Computed values

Crystal, Symmetry, Case, Functional, Result, observed
rhombohedral Bi3Ga2In4, "R-3m, rhombohedral", -, r2SCAN, ΔH_f 0.13 eV/atom, -
Ba2PtGa, R3m, -, PBEsol, ΔH_f -0.64 eV/atom, -
cubic gallium phosphide, -, -, GW (G₀W₀@PBE), calculated band gap 2.23 eV, "band gap 2.25 eV (zincblende, indirect)"
orthorhombic PdBa, "Cmcm, orthorhombic", -, PBEsol, bulk modulus K 35 GPa, -
trigonal Pb2BaAs2, "P-3m1, trigonal", in the BaCd2As2 lattice, PBEsol, DOS within ~0.2 eV of E_F 0.235 states/eV per atom, -
trigonal ScZn2NaS4, "P3m1, trigonal", -, r2SCAN, volume per atom 19.9 A^3/atom, -
tetragonal CdClF, "P4/nmm, tetragonal", -, rev-vdW-DF2, volume per atom 16.1 A^3/atom, -
rhombohedral NbFe2LiO6, "R3, rhombohedral", -, r2SCAN+U, ΔH_f -2.23 eV/atom, -